Simulation summary

We ran DFT (PBEsol) on monoclinic Sr6SeTe5 [C2/m] and found that its incompressibility is 37 GPa.
We ran DD-RSH-CAM on a nitrogen-site vacancy in monoclinic YAl7N8 [Cm] (2a position with (x, y, z) = (0.7, 0, 0.01)) (remark: further charges may be stable) and found that its (-1/0) CTL above the VBM is 4.68 eV and its (-1/0) CTL below the CBM is 0.55 eV.
When hexagonal LaZnGe [P63/mmc] is calculated with r2SCAN meta-GGA, the minimum zinc–germanium bond distance d_min is 2.46 Å and the minimum lanthanum–zinc bond distance d_min is 3.31 Å.
When monoclinic Ba8Br15 [Pm] is calculated with r2SCAN+rVV10, the V/N is 34.3 Å³/atom.
When Sm on Cd's site in Cd4Te2SeS [I-42m] is calculated with HSE06 hybrid DFT (remark: 4f levels left out), the (0/+1) CTL above the VBM is 1.36 eV and the (0/+1) CTL below the CBM is 0.01 eV.
We ran HSE06 + spin-orbit coupling on electrons as charge carriers in monoclinic SrBiCuSe3 [P21/m] and found that its (PF/τ)_max (300 K) is 6.9 ×10¹⁰ W/(m K² s), its (PF/τ)_max (600 K) is 12 ×10¹⁰ W/(m K² s) and its (PF/τ)_max (900 K) is 16 ×10¹⁰ W/(m K² s).
We ran r2SCAN meta-GGA on trigonal Zr3NbAl2C2 [P3m1] and found that its calculated energy gap is 0.00 eV.
We ran PBE0 on monoclinic CaPtAs2O8 [C2/m] ((001)-plane biaxial strain: -1%) and found that its calculated energy gap is 4.15 eV.
We ran r2SCAN shifted to the HSE06 gap + spin-orbit coupling on orthorhombic AgBiSe2 [Fdd2] and found that its refractive index in the long-wavelength limit is 5.53, its optical dielectric constant is 30.6, its refractive index at a wavelength of 589 nm is 4.42, its birefringence Δn at long wavelengths is 1.204, its birefringence at a wavelength of 589 nm is 0.236 and its absorption threshold for vertical transitions at α = 1 μm⁻¹ is 0.43 eV.
We ran HSE06 + spin-orbit coupling on electrons as charge carriers in orthorhombic BaSbF5 [Pbcm] and found that its (PF/τ)_max (300 K) is 9.5 ×10¹⁰ W/(m K² s), its (PF/τ)_max (600 K) is 25 ×10¹⁰ W/(m K² s) and its (PF/τ)_max (900 K) is 35 ×10¹⁰ W/(m K² s).
When holes in the valence band of tetragonal Sr2SnO4 [P42/ncm] is calculated with r2SCAN + spin-orbit coupling (remark: The holes are so heavy that they may hop rather than move in bands, which the calculation assumes), the thermopower at 300 K for a doping level of 1e+18 cm⁻³ is 726 μV/K, the thermopower at 300 K for a doping level of 1e+19 cm⁻³ is 528 μV/K, the thermopower at 300 K for a doping level of 1e+20 cm⁻³ is 335 μV/K and the thermopower at 300 K for a doping level of 1e+21 cm⁻³ is 162 μV/K.
We ran r2SCAN with HSE06 band edges on a-Al2O3 with a largely disordered Ba3Nb metal gate, with 4.5 interfacial O atoms per nm² (remark: a learned potential made the glass; doubtful) and found that its Schottky barrier height for holes is 5.422 eV.
When trigonal Nb3MoAl2C2 [P3m1] is calculated with HSE12s, the softest optical mode frequency at q = 0 (negative if unstable) is 87.55 1/cm.
We ran r2SCAN+rVV10 on triclinic C12H15CuN3O5 [P-1] and found that its electric field gradient (EFG) V_zz at copper nuclei is -17.7 ×10²¹ V/m², its copper electric field gradient (EFG) asymmetry parameter is 0.05, its magnitude of e²qQ/h at the Cu site is 94.0 MHz and its highest NQR transition frequency for Cu is 47.0 MHz.
When beryllium incorporated on the aluminum sublattice next to an arsenic-site vacancy in cubic AlAs is calculated with HSE06 hybrid DFT, the (0/+2) CTL above the VBM is 0.66 eV, the (0/+2) CTL below the CBM is 1.43 eV, the (-1/0) CTL above the VBM is 1.73 eV and the (-1/0) CTL below the CBM is 0.36 eV.
We ran r2SCAN meta-GGA on orthorhombic SrLuCuS3 [Cmcm] and found that its ΔH_f is -1.92 eV/atom.